Simulation summary

HfZrRu$_2$Sb$_2$ in P$\bar{4}$m2 by rVV10 -> formation energy per atom -0.44 eV per atom
BiNiNbO$_5$ in P$\bar{1}$ by r2SCAN+U -> effective electron mass at 13° to the [11$\bar{1}$] direction 1.8 m0, effective electron mass at 17° to the [011] direction 3.4 m0, effective mass of electrons at an angle of 12° to the normal of the (100) plane 3.8 m0
Y$_3$Sc$_2$Rh$_3$ in Cmcm by r2SCAN meta-GGA -> average volume per atom 22.1 Å³ per atom
RbTlTcCl$_6$ in P$\bar{3}$1c by r2SCAN+rVV10 -> 4p-projected electron count per Rb site in the occupied bands 6.0, barycentre of the filled part of the Rb 4p band referenced to the valence band edge E$_v$ -9.18 eV, 6s-projected electron count per Tl site in the occupied bands 2.0, barycentre of the filled part of the Tl 6s band referenced to the valence band edge E$_v$ -3.32 eV, 6p-projected electron count per Tl site in the occupied bands 0.7, 4d-projected electron count per Tc site in the occupied bands 5.1